Calculated properties

## δ-HfN
revTPSS results
volume of the conventional unit cell: 91.82 Å³
number of atoms in the cell: 8
volume per atom: 11.48 Å³

## orthorhombic Au₃SnSb₂ (space group Fmmm, no. 69)
DFT-PBEsol results
cell volume V (24 atoms): 543.2 Å³

## orthorhombic GeSi₂O₆ (space group Pnma, no. 62)
r2SCAN+rVV10 results
unit cell volume: 302.0 Å³
number of formula units Z: 4

## ScRhCoSi2 (space group C2)
DFT-r2SCAN results
unit cell volume (Z = 6): 433.6 Å³
volume per atom: 14.45 Å³

## monoclinic LaYO₃ (space group C2/m, no. 12)
HISS results
volume of the unit cell: 298.4 Å³
number of formula units Z: 4

## tetragonal Zn₄In₃HgAl₄ (space group I4mm, no. 107)
optPBE-vdW results
volume of the unit cell (Z = 2): 487.5 Å³

## tetragonal Rb₃Mg₂Br₄F₇ (space group I4/mmm, no. 139)
r2SCAN+rVV10 results
volume of the conventional unit cell: 646.1 Å³
number of atoms in the cell: 32
volume per atom: 20.19 Å³

## trigonal ZrWN₂ (space group P3̄m1, no. 164)
DFT-PBEsol results
conventional cell volume: 43.41 Å³
number of formula units Z: 1
volume per atom: 10.85 Å³

## cubic LiLaScCd (space group F4̄3m, no. 216)
DFT-HSE06 results
unit cell volume (Z = 4): 418.3 Å³

## monoclinic CeNbO₄ (space group C2/c, no. 15)
DFT-r2SCAN results
cell volume V: 326.9 Å³
number of formula units Z: 4

## Na10EuPb12 (space group I-43m)
PBE+U results
volume of the conventional unit cell (Z = 2): 1558 Å³
volume per atom: 33.88 Å³

## KSb (space group P3221)
HSE06+D3 results
volume of the unit cell (Z = 3): 219.3 Å³
volume per atom: 36.55 Å³